Simulation summary

r²SCAN+rVV10 run on Ge2TeSe [Pm] finished: total spin moment per formula unit = 0.00 μB
r²SCAN+U run on CrLaO3 [No. 74] finished: total spin moment per formula unit = 0.00 μB
HSE06 run on C2InMn2 [No. 65] (remark: not the ground state) finished: total spin moment per formula unit = 8.16 μB
r2SCAN run on LiCa2RhN2 [Pmmm] finished: total spin moment per formula unit = 0.00 μB
r2SCAN run on Ge2Ni [No. 225] finished: total spin moment per formula unit = 0.00 μB
r²SCAN+U run on CoMn2O5 [Cmcm] finished: total spin moment per formula unit = 0.00 μB
r2SCAN run on Mn2Al3 [P4132] finished: total spin moment per formula unit = 0.00 μB
r2SCAN run on GaSi2 [No. 65] finished: total spin moment per formula unit = 0.00 μB
r²SCAN+rVV10 run on ClF3Tc [No. 7] finished: total spin moment per formula unit = 0.00 μB
r2SCAN run on BiScSe [No. 62] finished: total spin moment per formula unit = 0.00 μB
r2SCAN run on CaO3Os [No. 63] finished: total spin moment per formula unit = 0.00 μB
r2SCAN run on Ag3Au12Cr [No. 123] finished: total spin moment per formula unit = 4.41 μB
r²SCAN+U+rVV10 run on RbKCo2Br6 [C2/c] finished: total spin moment per formula unit = 0.00 μB
r²SCAN+rVV10 run on CuPt-ordered GaAlAs2 [R3m] finished: total spin moment per formula unit = 0.00 μB
r2SCAN run on Co7Fe [No. 187] finished: total spin moment per formula unit = 15.06 μB
vdW-DF-cx run on LaNO5Pb [No. 8] finished: total spin moment per formula unit = 0.00 μB